{"formula": "P63/mmc AuSn(10-10) on P21/c La2Si2O7(001)", "xc": "r2SCAN+rVV10", "remark": "this method failed a lab check: work of separation", "ideal work of separation [J m⁻²]": 0.71}
{"formula": "I41/amd TaBO4(100) on Imma Zn2SnO4(101) [spinel (111)]", "xc": "r2SCAN+rVV10", "ideal work of separation [J m⁻²]": 1.11, "shortest film–substrate distance [Å]": 1.93, "interface dipole potential [eV]": 1.22}
{"formula": "tetragonal Si3Ge (112) [diamond structure (110)]/cubic GaSb (110) stack", "xc": "r2SCAN+rVV10", "ideal work of separation [J m⁻²]": 1.50, "shortest film–substrate distance [Å]": 2.37}
{"formula": "tetragonal TiAlN2 (001) [rock salt (100)]/cubic KMgF3 (100) stack, fit 2", "xc": "r2SCAN+rVV10", "remark": "this method failed a lab check: work of separation", "ideal work of separation [J m⁻²]": 1.53}